Calculated properties

formula; space group; theory; calculated spin-resolved band gap (one channel) [eV]
silver nickel oxide (Ag₂NiO₃); P3̄m1; HSE06; 2.63
potassium copper chloride (KCu₆Cl₁₂); R3̄; HSE06; 5.51
BaCrPu2N4; Cmcm; HSE06; 2.60
La₃Ni₂O₇-2222; Cmcm; HSE06; 4.17
NaPu4Br10; I4/m; HSE06; 5.40
rubidium vanadium phosphide (Rb₆VP₄); P6₃mc; HSE06; 1.36
potassium manganese uranium sulfide (KMnUS₃); Cmcm; HSE06; 3.54
calcium nickel oxide (CaNi₄O₆); Cmcm; HSE06; 3.56
Sr₁₈La₂MgRu₉O₄₀; C2/m; HSE06; 1.43
barium chromium tantalum oxide (Ba₄CrTa₃O₁₂); Im3̄m; HSE06; 4.49
Li3MnCr2Se6; C2/m; HSE06; 2.51
RbK₃(O₂)₃; R3̄c; HSE06; 4.73
NiPS; P213; HSE06; 2.42
thallium manganese chromium fluoride (Tl₂MnCr₃F₁₂); R3̄m; HSE06; 4.68
Tl2Cu3(AsF6)F6; R-3m; HSE06; 4.37
plutonium bromide (PuBr₂); P6₃mc; HSE06; 5.05